DFT results

* corundum (aluminium oxide), gallium-yttrium pair (Ga_Al–Y_Al): HSE06 net spin moment (charge +1) 1 μB, net spin moment (charge 0) 0 μB, net spin moment (charge -2) 0 μB
* alpha-quartz SiO2 (P3221), Ge on Si's site: HSE06 net spin moment (charge 0) 0 μB, net spin moment (charge -1) 1 μB
* monoclinic hafnium dioxide (#14), sulfur-zirconium pair (S_O–Zr_Hf): HSE06 net spin moment (charge +4) 0 μB, net spin moment (charge +2) 0 μB, net spin moment (charge 0) 0 μB, net spin moment (charge -1) 1 μB
* diamond cubic elemental silicon (#227), gold-carbon pair (Au_Si–C_i): HSE06 (remark: Au_Si–C_i can rearrange into a lower defect; another spin is within 0.1 eV) net spin moment (charge 0) 1 μB
* ordered Hf0.5Zr0.5O2 (#7), hafnium vacancy defect, ordered alloy: HSE06 (remark: the host may rearrange around v_Hf(-1); v_Hf can rearrange into a lower defect) net spin moment (charge -1) 1 μB